compound  space group  system  theory  defect formation energy [eV]
BiScO3  R-3, no. 148  neutral Bi-on-Sc antisite, pure-element reservoirs, 30-atom supercell  DFT-r2SCAN  6.7
Y6Ge3S14  P3, no. 143  neutral missing S atom, Wyckoff 3d, x = 0.09, y = 0.24, z = 0.25, sulfur-rich growth conditions  DFT-r2SCAN  1.9
ZnMn3C  Pm-3m, no. 221  neutral missing C atom, C-rich regime  DFT-r2SCAN  1.0
Hg2Mg2Ag2Tl3LiS10  C222, no. 21  neutral missing Ag atom, Ag-rich regime  DFT-r2SCAN  1.5